Simulation summary

Crystal & Space group & Functional & Remark & ΔH$_{f}$ [eV atom⁻¹] \\
\hline
Fe$_{2}$Sb & P4/nmm & r2SCAN & - & 0.04 \\
Mg$_{14}$CoFeO$_{16}$ & Pmmm & r²SCAN+U & - & -2.83 \\
Pb7InTe8 & Fm-3m & r²SCAN+rVV10 & - & -0.46 \\
NaTl2SbCl6 & P21/c & r²SCAN+rVV10 & - & -1.36 \\
Li$_{2}$H$_{6}$S$_{3}$O & Cm & rev-vdW-DF2 & - & -0.65 \\
Pb2Lu2Bi4O11 & Cm & r²SCAN+U & - & -1.97 \\
TiSi4TaC6 & P3m1 & HSE06 & doubtful: it includes the strain energy of another functional's geometry & -0.12 \\
Ba$_{4}$AuSb$_{2}$ & R-3m & r²SCAN+rVV10 & - & -1.10 \\